DFT results

2H-WS2 (P63/mmc), V on W's site, in the growth that favours it most by r²SCAN+rVV10 with HSE06 band edges → formation energy with Fermi level at valence band top (charge 0) 0.30 eV, formation energy with Fermi level at valence band top (charge -1) 0.39 eV
Zr5Ga2Sb (Fmmm), neutral Ga-on-Sb antisite, 32-atom cell by DFT (r2SCAN) → mean outward shift of the defect site's first shell of neighbours -0.057 Å, largest shift of a host atom 0.072 Å
silver bismuth fluoride (AgBi2F8) (C2/m) by DFT (r2SCAN) → mean spins with what they induce (Ag) 1 μB
strontium iridium platinum antimonide (Sr2Ir3PtSb4) (P-4m2) by DFT (r2SCAN) → colour CIELAB (L*) 72, colour CIELAB (a*) 3, colour CIELAB (b*) 5, colour CIELAB (C*) 6
orthorhombic chromium monoboride(010), no spin by DFT-PBEsol → surface energy 3.7 J/m2
CuCaP4O12 (C2/c), at 300 K by DFT (r2SCAN) → lattice thermal conductivity (a) 1.8 W/(m K), lattice thermal conductivity (c) 1.5 W/(m K)
Sr-Ca-Pd compound Sr3CaPd (C2/m) by DFT (r2SCAN) → shear modulus 10.5 GPa, Young's modulus 26.4 GPa, Poisson ratio 0.26, density 3.14 g/cm³, hydrostatic bulk modulus 18.2 GPa, universal anisotropy index 0.06
Ta5Mo4Rh (P4/mmm) by DFT (r2SCAN) → states at Fermi level with spin-orbit coupling 0.52 per eV per atom
Li2SbAsS4 (Imma) by DFT (r2SCAN) → formation energy -0.7 eV/atom
NbH (Cccm), (110) surface, ending in Nb over NbH2 by DFT (r2SCAN) → work function 4.0 eV
yttrium scandium nitride (Y2ScN3) (P-3m1), point defect C(N), site 2d at 1/3 2/3 0.85, in the growth that favours it most by r²SCAN with HSE06 band edges → formation energy with Fermi level in mid gap 1.02 eV
MgCuGeO4 (Imma) by DFT (r2SCAN) → gap slope with pressure -6.3 meV/GPa, computed gap slope with log volume 1.07 eV, computed least direct gap slope with log volume 0.81 eV, log moment slope with log volume 0.08, hydrostatic bulk modulus 169 GPa
aluminum antimonide (001)/LaGa2 interface by r²SCAN with HSE06 band edges (remark: this method failed its lab check) → electron barrier 0.62 eV, hole barrier 0.95 eV
melt-quenched amorphous Ge18Sb6Te76 by r²SCAN with HSE06's shift (remark: a learned potential made the glass) → refractive index at 1550 nm 4.520
Pd2Se3S (C2/m) by r²SCAN+rVV10 → elastic constant (C44) 53.6 GPa, elastic constant (C55) 35.4 GPa, elastic constant (C66) 16.0 GPa, elastic constant (C15) 27.4 GPa, elastic constant (C25) 4.2 GPa, elastic constant (C35) 26.2 GPa
Mg2Si2PSb3 (C2) by PBEsol0+SOC → bulk modulus 58 GPa
InGeS3 (C2/m) by r²SCAN+D3(BJ) → lowest optical phonon at the zone centre (negative if imaginary) 36.54 cm⁻¹
cadmium zirconium tungsten oxide (CdZrWO6) (P42nm) by DFT (r2SCAN) → energy above hull 86 meV/atom, cohesive energy 6.08 eV/atom, density 7.05 g/cm³, formation energy with spin-orbit coupling -2.539 eV/atom
Ge2SiAs3 (C2/m) by r²SCAN+rVV10 and r²SCAN → strongest infrared line 351 cm-1, strongest infrared line's intensity 142 km/mol, total infrared intensity 437 km/mol, highest polar longitudinal frequency 429 cm-1
barium platinum germanide (BaPt2Ge2) (I4/mmm) by DFT (r2SCAN) → interband ε2 (0.5 eV) 46, interband ε2 (0.75 eV) 31, interband ε2 (1 eV) 28, interband ε2 (1.25 eV) 27, interband ε2 (1.5 eV) 25, interband ε2 (2 eV) 12
lanthanum palladium germanide (La2Pd3Ge) (Fmmm) by DFT (r2SCAN) → interband ε2 (3 eV) 11, interband ε2 (5 eV) 7.0
La2CuZnSi2 (P-6m2) by DFT-PBEsol → volume 21 Å³/atom
melt-quenched amorphous Si0.4Al0.31Hf0.29O1.581N0.176 by r²SCAN+rVV10 (remark: a learned potential made the glass) → harmonic heat capacity (500 K) 0.574 J/(g K), harmonic heat capacity (600 K) 0.605 J/(g K)
cadmium zinc telluride (Cd3ZnTe4) (I-42m) by r²SCAN+rVV10 and r²SCAN → largest shear thickness coupling k2 0.2 %, largest clamped film e31f 0.07 C/m², largest harvesting figure 0.1 GPa
NH4Ni(HCO2)Cl2 (C2/c) by r²SCAN+U+rVV10 → vibrational free energy (50 K) 179 meV/atom, vibrational free energy (100 K) 178 meV/atom, vibrational free energy (200 K) 169 meV/atom, vibrational free energy (298 K) 154 meV/atom, vibrational free energy (600 K) 84 meV/atom, vibrational free energy (1000 K) -51 meV/atom
Sr4Zn3Si5 (P63/mmc), (10-11) surface by DFT (r2SCAN) → surface energy 0.9 J/m2
Mg-V-Ga compound MgV2Ga4 (I4/mmm) by DFT (r2SCAN) → quadrupole coupling size (V) 5.77 MHz, highest NQR line (V) 1.24 MHz, field gradient Vzz (Ga) -9.07 ×10²¹ V/m², field gradient's asymmetry (Ga) 0.48, quadrupole coupling size (Ga) 37.5 MHz, highest NQR line (Ga) 19.4 MHz
L1₂-ordered AgPd3, -1.5% biaxial strain in the (001) plane by EAM (force field) → lowest optical phonon at the zone centre (negative if imaginary) 121.0 cm⁻¹
Mg-Cu-Au compound Mg6CuAu5 (Cmmm) by DFT (r2SCAN) → states at the Fermi level 0.26 per eV per atom
NiSnF4 (P-1) by r²SCAN+U → mean on site force constant (Ni) 222 N/m, mean on site force constant (Sn) 131 N/m, mean on site force constant (F) 98 N/m
Nb-Fe-Ir compound NbFe4Ir (F-43m) by DFT (r2SCAN) → colour CIELAB (L*) 82, colour CIELAB (a*) -2, colour CIELAB (b*) 3, colour CIELAB (C*) 3
NaTl2Rh3F12 (R-3m) by DFT (r2SCAN) → hole mass (in the ab plane) 6.3 m_e, hole mass (along c) 23 m_e